DFT results

crystal  symmetry  method  result
TaAl2  P4/nmm  mBEEF  unit cell volume (6 atoms) 103.1 Å³
rhombohedral samarium silver oxide SmAgO2  R-3m  MACE-MPA-0 (machine-learned potential)  unit cell volume (hexagonal axes, 12 atoms) 219.0 Å³; volume per atom 18.25 Å³
ZB gallium arsenide  -  revTPSS  unit cell volume 182.4 Å³; number of atoms in the cell 8
trigonal tin silicide SnSi3  P-3m1  DFT-LDA  unit cell volume 182.3 Å³; number of atoms in the cell 8; volume per atom 22.79 Å³
Cd3HgSe4  Cm  SevenNet-0+D3(BJ) (machine-learned potential)  cell volume 464.4 Å³; number of atoms in the cell 16
orthorhombic intermetallic Nb3W5  Pmm2  r2SCAN meta-GGA  volume of the unit cell 134.9 Å³; number of formula units Z 1
orthorhombic CmRu2C2  Fddd  r2SCAN meta-GGA  cell volume 546.0 Å³; number of atoms in the cell 40
trigonal lithium iridium silver hydride Li2IrAgH6  P-3m1  r2SCAN meta-GGA  unit-cell volume 107.2 Å³; number of atoms in the cell 10
tetragonal Zr5CN4  I4/m  PET-OMat-S (machine-learned potential)  cell volume 246.5 Å³; number of formula units Z 2
KOsO3  Pm-3m  r2SCAN+rVV10  volume of the conventional unit cell (5 atoms) 58.50 Å³
rhombohedral magnesium cadmium zinc sulfide MgCdZn3S5  R3m  r2SCAN meta-GGA  volume of the conventional unit cell (hexagonal axes) 638.8 Å³; number of atoms in the cell 30; volume per atom 21.29 Å³
monoclinic Mn2P5O15  P2/c  r2SCAN+U  unit cell volume 548.2 Å³; number of atoms in the cell 44
orthorhombic SnGeSi2Se8  Pmmm  PBE+D3  volume of the unit cell 288.8 Å³; number of formula units Z 1; volume per atom 24.07 Å³
Bi2Te2Se  R-3m  PBE+D3(BJ)  volume of the conventional unit cell (hexagonal axes) 475.8 Å³; number of atoms in the cell 15
CaPdGa2Sn  Fmm2  DFT (PBEsol)  volume of the conventional unit cell 415.2 Å³; number of atoms in the cell 20
triclinic Cu4Hg2SiGeS4Se4  P1  r2SCAN meta-GGA  volume of the conventional unit cell 338.6 Å³; number of atoms in the cell 16
monoclinic silver bismuth selenide Ag3BiSe4  Pc  DFT (PBEsol)  volume of the unit cell (16 atoms) 434.0 Å³
triclinic YTi53C27N27  P1  r2SCAN meta-GGA  cell volume V (108 atoms) 1068 Å³
cubic potassium magnesium antimonide KMgSb  F-43m  r2SCAN meta-GGA  conventional cell volume (Z = 4) 403.0 Å³
HfTi5Sn4  P4/m  MACE-MPA-0 (machine-learned potential)  volume of the unit cell 196.2 Å³; number of atoms in the cell 10
monoclinic intermetallic Co6Cu  C2/m  r2SCAN meta-GGA  conventional cell volume (Z = 2) 152.7 Å³; volume per atom 10.91 Å³
rhombohedral yttrium lanthanum aluminum oxide YLaAl2O6  R3  MACE-MPA-0 (machine-learned potential)  volume of the unit cell (hexagonal axes) 361.2 Å³; number of atoms in the cell 30
tetragonal intermetallic Ba2Pd3InGa4  P-4m2  r2SCAN meta-GGA  unit cell volume (10 atoms) 222.8 Å³
orthorhombic mercury zinc telluride HgZn2Te3  Imm2  Stillinger-Weber (force field)  unit cell volume 360.7 Å³; number of atoms in the cell 12
orthorhombic intermetallic La5PdGa2  Pbam  r2SCAN meta-GGA  unit cell volume (Z = 2) 479.0 Å³; volume per atom 29.94 Å³
monoclinic In4GaP2As3  Cm  DFT (PBEsol)  cell volume (20 atoms) 517.4 Å³
A15 Nb3Si  Pm-3n  MACE-MPA-0 (machine-learned potential)  unit cell volume 134.5 Å³; number of atoms in the cell 8
trigonal TaNbSe3Te  P3m1  DFT-LDA  volume of the conventional unit cell 131.0 Å³; number of atoms in the cell 6
tetragonal intermetallic NiSn4  P4/nbm  MACE-MPA-0 (machine-learned potential)  conventional cell volume 233.7 Å³; number of atoms in the cell 10; volume per atom 23.37 Å³
AgCu2Al3In  Amm2  HSE06 hybrid DFT  cell volume 456.7 Å³; number of atoms in the cell 28; volume per atom 16.31 Å³
orthorhombic CaGeCS  Pmm2  rev-vdW-DF2  unit cell volume (Z = 1) 79.04 Å³
tetragonal HfGe2TiO8  I-4  r2SCAN+D3(BJ)-ATM  unit-cell volume 236.2 Å³; number of atoms in the cell 24